## tetragonal Ti<sub>3</sub>Pt<sub>4</sub> intermetallic (I4/mmm, no. 139), -0.8% strain applied along the [100] axis
PBEsol results
lowest q = 0 optical phonon frequency ν<sub>opt</sub> (minus sign if imaginary): 64.82 1/cm

## ZrGe3 (Cmcm)
PBEsol results
lowest q = 0 optical phonon frequency ν<sub>opt</sub> (minus sign if imaginary): 46.97 1/cm

## trigonal C<sub>4</sub>Cr<sub>2</sub>SiTi (P3m1, no. 156)
MACE-MPA-0 (machine-learned potential) results
lowest q = 0 optical phonon frequency ν<sub>opt</sub> (minus sign if imaginary): 124.8 1/cm

## cubic CrFe<sub>3</sub>Te<sub>4</sub> (chromium iron telluride) (P-43m, no. 215)
MACE-MPA-0 (machine-learned potential) results
lowest q = 0 optical phonon frequency ν<sub>opt</sub> (minus sign if imaginary): 49.30 1/cm

## tetragonal ordered Sr<sub>0.5</sub>Ca<sub>0.5</sub>WO<sub>4</sub> (I-4, no. 82)
r2SCAN results
lowest q = 0 optical phonon frequency ν<sub>opt</sub> (minus sign if imaginary): 78.46 1/cm
average electronic part of the relative permittivity: 3.466
orientationally averaged refractive index in the long-wavelength limit: 1.862
n<sub>e</sub> − n<sub>o</sub>: 0.010

## Bi2OS2 (P4/nmm), -1.5% biaxial strain in the (110) plane
rVV10 results
lowest q = 0 optical phonon frequency ν<sub>opt</sub> (minus sign if imaginary): 24.40 1/cm

## cubic ordered Mn<sub>3</sub>In<sub>0.5</sub>Ga<sub>0.5</sub>C (Fm-3m, no. 225), -2% strain applied along the [001] axis
PET-OMat-S (machine-learned potential) results
lowest q = 0 optical phonon frequency ν<sub>opt</sub> (minus sign if imaginary): 117.5 1/cm

## HgZn3S4 (P3m1)
r2SCAN results
lowest q = 0 optical phonon frequency ν<sub>opt</sub> (minus sign if imaginary): 28.29 1/cm